DFT results

tantalum arsenide (001) (I41md) on top of copper(110) (Fm-3m), fit 3 was studied in r2SCAN+rVV10, where its shortest film–substrate distance equals 2.49 angstrom.
Fm-3m TiN(100) on P4/nmm SrHBr(001) was studied in r2SCAN+rVV10, where its shortest film–substrate distance equals 3.01 angstrom and its dipole potential step across the interface equals 0.161 eV.
Within r2SCAN+rVV10, P3221 SiO2(10-10) on Pna21 CdP2(010) is found to have a shortest film–substrate distance of 2.03 angstrom and a dipole potential step across the interface of 1.16 eV.
Within r2SCAN+rVV10, palladium(110) (Fm-3m) on top of yttrium orthoferrite (001) (Pnma) is found to have a shortest film–substrate distance of 1.98 angstrom and a dipole potential step across the interface of 0.431 eV.
Within r2SCAN+rVV10, CuAu3(110) (Pm-3m) on top of beryllium telluride (110) (F-43m) is found to have a shortest film–substrate distance of 2.40 angstrom and a dipole potential step across the interface of 0.272 eV.
diplatinum silicide (112) (I4/mmm) on top of gadolinium scandate (100) (Pnma) was studied in r2SCAN+rVV10, where its shortest film–substrate distance equals 1.74 angstrom and its dipole potential step across the interface equals 2.16 eV.
Within r2SCAN+rVV10, zinc indium selenide (100) (I-4) on top of zinc aluminate (100) (Fd-3m) is found to have a shortest film–substrate distance of 1.99 angstrom.
I41md TaP(001) on Fm-3m TiN(100) was studied in r2SCAN+rVV10, where its shortest film–substrate distance equals 2.30 angstrom and its work function difference (TaP minus TiN) equals 1.64 eV.
gold(111) (Fm-3m) on top of cesium bromide (110) (Pm-3m) was studied in r2SCAN+rVV10, where its shortest film–substrate distance equals 3.15 angstrom and its dipole potential step across the interface equals 1.39 eV.
titanium monoxide (20-1) (C2/m) on top of InGaO3(10-10) (P63/mmc) was studied in r2SCAN+rVV10, where its shortest film–substrate distance equals 1.96 angstrom and its dipole potential step across the interface equals -1.17 eV.
Pm-3m FeNi3(100) on Fd-3m MgSc2S4(100) was studied in r2SCAN+rVV10, where its shortest film–substrate distance equals 2.18 angstrom and its dipole potential step across the interface equals -0.453 eV.
R3c LiNbO3(11-20) on P-3m1 CaMg2Bi2(10-11) was studied in r2SCAN+rVV10, where its shortest film–substrate distance equals 1.98 angstrom.